Simulation summary

Task: estimate the r2SCAN+rVV10 result for RbMgSb (space group P6₃/mmc).
Answer: magnetic moment per formula unit 0.00 μB